When Ba2AgAuO4 (space group C2/m) is calculated with MACE-MPA-0 (machine-learned potential), the bulk modulus B is 67 GPa. When Ti5AuAl2 (space group I4/mmm) is calculated with r2SCAN, the E_f is -0.4 eV atom⁻¹. When Ru3PtAl4 (space group Pmmm) is calculated with r2SCAN, the interband contribution to ε_2 at 3 eV is 12 and the interband contribution to ε_2 at 5 eV is 6.5. When amorphous Sb53Te22S18Se7 is calculated with r2SCAN+rVV10 (remark: a learned potential made the glass; this method failed its lab check; its conductivities tend to be low), the Allen-Feldman thermal conductivity at 100 K is 0.151 W m-1 K-1, the Allen-Feldman thermal conductivity at 150 K is 0.159 W m-1 K-1, the Allen-Feldman thermal conductivity at 200 K is 0.162 W m-1 K-1, the Allen-Feldman thermal conductivity at 250 K is 0.163 W m-1 K-1, the Allen-Feldman thermal conductivity at 400 K is 0.165 W m-1 K-1 and the Allen-Feldman thermal conductivity at 500 K is 0.165 W m-1 K-1. We ran PBEsol on In4Bi (space group Cmce) and found that its volume is 29 Å³/atom. When amorphous Si52La35Y13 oxynitride with 6% N is calculated with HSE06 (remark: a learned potential made the glass), the calculated bandgap with tail states is 5.103 eV. When CrSnO2 (space group P63/mmc) (+0.75% biaxial strain in the (11-20) plane) is calculated with TASK, the N(E) within ~0.2 eV of E_F is 0.096 states/eV per atom, the near-E_F spin polarization is 7.18 % and the largest on-site spin moment is 3.151 μ_B. We ran r2SCAN on the (11-2) surface of BaSF (space group C2/m) (ending in F over BaS) and found that its calculated energy gap at the surface is 2.40 eV.